- (CO$_{2}$)(BCl$_{3}$) (P6$_{3}$/mmc): r²SCAN+rVV10 unit cell volume 312.9 Å³, number of atoms in the cell 14
- KHg$_{2}$NbMo$_{2}$Te$_{2}$Se$_{4}$ (C2): r²SCAN+rVV10 volume of the conventional unit cell 581.5 Å³, number of formula units Z 2, volume per atom 24.23 Å³
- Rb$_{2}$Sn$_{2}$O$_{5}$ (P4/mmm): PBE cell volume (9 atoms) 157.6 Å³
- SrIn2S4 (Fddd): r²SCAN unit cell volume (Z = 32) 5891 Å³
- LiNiRhF$_{6}$ (P4$_{2}$nm): PBE volume of the conventional unit cell (Z = 2) 206.3 Å³
- SrY$_{2}$Te$_{3}$ (Immm): r²SCAN+rVV10 conventional cell volume 373.4 Å³, number of atoms in the cell 12, volume per atom 31.12 Å³
- MgPbF$_{6}$ (R$\bar{3}$): PBEsol unit cell volume (hexagonal axes) 344.0 Å³, number of atoms in the cell 24, volume per atom 14.33 Å³
- Na$_{2}$PbOTe (P4/mmm): r²SCAN cell volume V (Z = 1) 110.3 Å³